Simulation summary

Within r²SCAN, SrLaPd2P2 [P-3m1] is found to have a NN Pd–P separation of 2.43 Å, a NN La–P separation of 3.15 Å and a NN Sr–Pd separation of 3.24 Å. Within r²SCAN, Sc4W2Ge3C3 [C2/c] is found to have a NN W–C separation of 2.07 Å, a NN Sc–C separation of 2.27 Å and a nearest-neighbour Ge–Ge distance of 2.67 Å. C23H27N3O3S [P1] was studied in r2SCAN+rVV10, where its NN H–N separation equals 1.01 Å, its NN C–H separation equals 1.08 Å, its NN C–N separation equals 1.35 Å, its nearest-neighbour C–C distance equals 1.36 Å and its NN O–S separation equals 1.46 Å. Ti5Nb5Mo2 [C2/m] was studied in r²SCAN, where its NN Ti–Mo separation equals 2.68 Å, its NN Nb–Mo separation equals 2.69 Å, its NN Ti–Nb separation equals 2.78 Å and its nearest-neighbour Nb–Nb distance equals 2.79 Å. Within r²SCAN, Pd5Sn [C2/m] is found to have a nearest-neighbour Pd–Pd distance of 2.77 Å and a NN Pd–Sn separation of 2.78 Å. Within r²SCAN, Ti8C3N2 [C2/m] is found to have a NN Ti–N separation of 2.07 Å and a NN Ti–C separation of 2.08 Å. MnTeS2 [P2/m] was studied in r2SCAN+rVV10, where its NN Mn–S separation equals 2.32 Å and its nearest-neighbour Te–Te distance equals 2.74 Å. La2Pt3Ga2 [Cmcm] was studied in r²SCAN, where its NN Pt–Ga separation equals 2.58 Å and its NN La–Pt separation equals 2.96 Å. Mg3RhSn2 [Immm] was studied in r²SCAN, where its NN Rh–Sn separation equals 2.80 Å and its NN Mg–Sn separation equals 2.86 Å. Within r²SCAN, Sr2YAsO6 [R-3] is found to have a NN As–O separation of 1.84 Å, a NN Y–O separation of 2.20 Å and a NN Sr–O separation of 2.61 Å. Within r2SCAN+U+rVV10, Sn2W3Cl14 [P1] is found to have a NN W–Cl separation of 2.31 Å and a NN Sn–Cl separation of 2.42 Å. Within r2SCAN+U, LaAgMgFeO6 [Pc] is found to have a NN Fe–O separation of 1.81 Å, a NN Ag–O separation of 1.97 Å, a NN Mg–O separation of 2.07 Å and a NN La–O separation of 2.32 Å. Within r2SCAN+rVV10, ordered Hg0.25Cd0.75Se [Pmn2_1] is found to have a NN Cd–Se separation of 2.64 Å and a NN Hg–Se separation of 2.66 Å. Within r2SCAN+rVV10, NiMn2Se3 [P2_1/m] is found to have a NN Ni–Se separation of 2.36 Å and a NN Mn–Se separation of 2.45 Å. Mg5Al7O16 [P2/m] was studied in r²SCAN, where its NN Al–O separation equals 1.89 Å and its NN Mg–O separation equals 1.94 Å. Within r²SCAN, Ti6Pt5Zn [C2/m] is found to have a NN Ti–Pt separation of 2.75 Å, a nearest-neighbour Ti–Ti distance of 2.77 Å and a NN Ti–Zn separation of 2.78 Å. Within r²SCAN, FeV2Te4 [C2/m] is found to have a NN V–Te separation of 2.66 Å and a NN Fe–Te separation of 2.73 Å. La3CBi [Pm-3m] was studied in r2SCAN+rVV10, where its NN La–C separation equals 2.60 Å and its NN La–Bi separation equals 3.68 Å. Y8C3NSe3 [R-3m] was studied in r²SCAN, where its NN Y–C separation equals 2.51 Å, its NN Y–N separation equals 2.54 Å and its NN Y–Se separation equals 2.88 Å. Cs2AgYI6 [Fm-3m] was studied in r2SCAN+rVV10, where its NN Ag–I separation equals 2.98 Å, its NN Y–I separation equals 3.00 Å and its NN Cs–I separation equals 4.23 Å. Within r2SCAN+rVV10, C13H8BBr9N6Pd [P-1] is found to have a NN C–H separation of 1.08 Å, a NN B–H separation of 1.19 Å, a NN C–N separation of 1.32 Å, a nearest-neighbour C–C distance of 1.39 Å, a NN C–Br separation of 1.85 Å and a NN Pd–C separation of 2.11 Å. C20H30Cl2O2P2Pt [P-1] was studied in r2SCAN+rVV10, where its NN H–O separation equals 0.98 Å, its NN H–C separation equals 1.08 Å, its nearest-neighbour C–C distance equals 1.39 Å, its NN P–O separation equals 1.61 Å, its NN H–Cl separation equals 2.08 Å and its NN Pt–Cl separation equals 2.32 Å. MgPt2B [P6_222] was studied in r²SCAN, where its NN Pt–B separation equals 2.04 Å and its NN Mg–B separation equals 2.90 Å. YCu8In3 [R3m] was studied in r²SCAN, where its nearest-neighbour Cu–Cu distance equals 2.50 Å, its NN Cu–In separation equals 2.91 Å and its NN Y–Cu separation equals 2.95 Å.